{"formula": "Fe4Pt3Cu2", "sg": "C2/m", "xc": "PET-OMat-S (machine-learned potential)", "B_0 [GPa]": 154}
{"formula": "Hf3Ti2In4", "sg": "C2/m", "xc": "DFT (r2SCAN)", "B_0 [GPa]": 103}
{"formula": "HoCoB5O10", "sg": "P2_1/c, no. 14", "xc": "r2SCAN+U", "B_0 [GPa]": 165}
{"formula": "AuSbAs", "sg": "P3m1, no. 156", "xc": "DFT (PBEsol)", "B_0 [GPa]": 95}
{"formula": "CuGa3As2Te2", "sg": "P-4m2, no. 115", "xc": "DFT (r2SCAN)", "B_0 [GPa]": 65}
{"formula": "SrV2O6", "sg": "C2/m", "xc": "hybrid DFT (HSE06)", "B_0 [GPa]": 42}
{"formula": "CrTiTaO6 (chromium titanium tantalum oxide)", "sg": "P4_2nm, no. 102", "xc": "r2SCAN+U", "B_0 [GPa]": 235}
{"formula": "Cs2Ca2SbBi", "sg": "P4mm, no. 99", "xc": "SevenNet-0 (machine-learned potential)", "remark": "doubtful: it relaxed to a cell whose proportions differ from the given one's by over 8%", "B_0 [GPa]": 20}
{"formula": "CuMgScSe3 (copper magnesium scandium selenide)", "sg": "P2_1/m, no. 11", "xc": "DFT (r2SCAN)", "B_0 [GPa]": 62}
{"formula": "Mg2Cd2S3Se", "sg": "R3m", "xc": "PET-OMat-S (machine-learned potential)", "B_0 [GPa]": 51}
{"formula": "NbMo3V8", "sg": "P-4m2", "xc": "DFT (PBEsol)", "B_0 [GPa]": 222}
{"formula": "SrPd5Si", "sg": "P4/mmm", "xc": "DFT (r2SCAN)", "B_0 [GPa]": 119}
{"formula": "LaCuZn2", "sg": "Cmcm", "xc": "DFT (r2SCAN)", "B_0 [GPa]": 74}
{"formula": "BaMgSi (barium magnesium silicide)", "sg": "P4/nmm, no. 129", "xc": "r2SCAN+rVV10", "B_0 [GPa]": 38}
{"formula": "ScZr4TiGe4 (scandium zirconium titanium germanide)", "sg": "P4/m, no. 83", "case": "on the lattice of ScZr4TiSi4", "xc": "DFT (PBEsol)", "B_0 [GPa]": 152}
{"formula": "Ti3NbGa2", "sg": "P-3m1", "xc": "DFT (r2SCAN)", "B_0 [GPa]": 138}
{"formula": "Zr2Mo3Cr intermetallic", "sg": "R-3m, no. 166", "xc": "DFT (r2SCAN)", "B_0 [GPa]": 173}
{"formula": "CaPb2MgTe2O12", "sg": "P-3, no. 147", "xc": "r2SCAN+rVV10", "B_0 [GPa]": 108}
{"formula": "Ta4AlB10 (tantalum aluminum boride)", "sg": "P6/mmm, no. 191", "xc": "DFT (r2SCAN)", "B_0 [GPa]": 275}
{"formula": "Na2Fe2OTe2", "sg": "I4/mmm, no. 139", "xc": "CHGNet 0.3.0 (machine-learned potential)", "B_0 [GPa]": 42}
{"formula": "VRh3Bi12", "sg": "R-3", "xc": "r2SCAN+rVV10", "B_0 [GPa]": 74}
{"formula": "PbSc3N2", "sg": "P63/mmc", "xc": "DFT (PBEsol)", "B_0 [GPa]": 131}
{"formula": "Gd3GaO6 (gadolinium gallium oxide)", "sg": "Cmc2_1, no. 36", "xc": "DFT (r2SCAN)", "B_0 [GPa]": 145}
{"formula": "TaPt", "sg": "P4/mmm", "xc": "DFT (r2SCAN)", "B_0 [GPa]": 268}